{"compound": "monoclinic Ag3Bi2O6Tl", "space_group": "#12", "method": "MACE-MPA-0 (machine-learned potential)", "unit-cell volume [Å³]": 435.9, "number of formula units Z": 2}
{"compound": "NiCuAl", "space_group": "Cmcm", "method": "r2SCAN", "cell volume (12 atoms) [Å³]": 140.1}
{"compound": "epsilon-Ag3Sn", "space_group": "#59", "method": "SevenNet-l3i5 (machine-learned potential)", "cell volume [Å³]": 156.3, "number of atoms in the cell": 8}
{"compound": "wurtzite InN", "method": "GFN1-xTB (tight binding)", "unit cell volume [Å³]": 69.67, "number of atoms in the cell": 4, "volume per atom [Å³]": 17.42}
{"compound": "triclinic Bi2O5S", "space_group": "#1", "method": "r2SCAN", "unit-cell volume [Å³]": 116.2, "number of formula units Z": 1, "volume per atom [Å³]": 14.52}
{"compound": "orthorhombic LiSScTe", "space_group": "#25", "method": "BLYP", "unit cell volume [Å³]": 96.22, "number of atoms in the cell": 4}
{"compound": "cubic Co2NbSi", "space_group": "#225", "method": "r2SCAN", "volume of the conventional unit cell [Å³]": 201.0, "number of atoms in the cell": 16}
{"compound": "cubic AgTi3", "space_group": "#223", "method": "PBEsol", "unit cell volume [Å³]": 130.1, "number of atoms in the cell": 8}